r2SCAN meta-GGA predicts that CoFO3Sr2 (Cmmm, No. 65) has a net magnetic moment of 0.00 μB/formula unit.
DFT (PBEsol) predicts that Si3Ti5 (P63/mcm, No. 193) has a magnetic moment of 0.00 μB/formula unit.